With HSE06, we obtain for the (11-20) hexagonal Rh₂Sn₃ surface (P6₃/mmc) (film thickness 4.2 Å) a density of states within about 0.2 eV of the Fermi energy of 0.665 states/eV per atom. With SG4, we obtain for Ba3Al2In4 (C2/m) a density of states within about 0.2 eV of the Fermi energy of 0.514 states/eV per atom. Calculations on Al2GaP2As (I4mm) (+0.5% biaxial strain in the (110) plane) with r2SCAN yield a density of states within about 0.2 eV of the Fermi energy of 0.389 states/eV per atom, a strain energy of 0.454 meV atom⁻¹ and a mean in-plane stress σ∥ (positive = tensile) of 0.964 GPa. Calculations on tetragonal RhSn₂ (I4/mcm) (biaxially strained by -1% in the (001) plane) with WC yield a density of states within about 0.2 eV of the Fermi energy of 0.411 states/eV per atom. With WC, we obtain for TaRh5 (P-62m) a density of states within about 0.2 eV of the Fermi energy of 1.229 states/eV per atom. With PBEsol, we obtain for the (100) tetragonal AgSO₄ surface (I-4) (film thickness 8.8 Å) a density of states within about 0.2 eV of the Fermi energy of 0.595 states/eV per atom. With rev-vdW-DF2, we obtain for an atomically thin sheet of monoclinic NbMoSe₂Te₂ (Cm) (1-layer-thick film) a density of states within about 0.2 eV of the Fermi energy of 0.844 states/eV per atom. With SOGGA, we obtain for SrCd5Bi4 (P-3m1) (+1% uniaxial strain along [11-20]) a density of states within about 0.2 eV of the Fermi energy of 0.274 states/eV per atom. With HSE06, we obtain for monoclinic Ru₃Pt₂Ni (C2/m) a density of states within about 0.2 eV of the Fermi energy of 0.870 states/eV per atom. Calculations on L12 PtCu₃ with rMGGAC (remark: doubtful: the run may have ended in a false, metastable or unconverged electronic or spin state) yield a density of states within about 0.2 eV of the Fermi energy of 0.444 states/eV per atom and an average vF of 6.020 10⁵ m/s. With r2SCAN, we obtain for MgNi2Zn3Si2 (P3m1) a density of states within about 0.2 eV of the Fermi energy of 0.308 states/eV per atom. With WC, we obtain for tetragonal Ti₂WP₂ (P4/mbm) a density of states within about 0.2 eV of the Fermi energy of 0.570 states/eV per atom. With MS2, we obtain for tetragonal PtNi₂Ga (I-4m2) a density of states within about 0.2 eV of the Fermi energy of 1.326 states/eV per atom and an average vF of 2.136 10⁵ m/s. Calculations on tetragonal Hf₃Fe₂Ni (P4/mmm) ([100] axis strained uniaxially by +1%) with LAK yield a density of states within about 0.2 eV of the Fermi energy of 0.782 states/eV per atom. Calculations on trigonal Ta₂NbSiC₄ (P3m1) with OFR2 yield a density of states within about 0.2 eV of the Fermi energy of 0.471 states/eV per atom. With PBEsol, we obtain for cubic BaVO₃ (under uniaxial strain of +3% in the [111] direction, other dimensions fixed) a density of states within about 0.2 eV of the Fermi energy of 0.357 states/eV per atom, an electron spin polarization in an energy window around EF of 13.28 %, a strain energy of 11.14 meV atom⁻¹ and a σ_uniaxial (tensile > 0) of 10.22 GPa.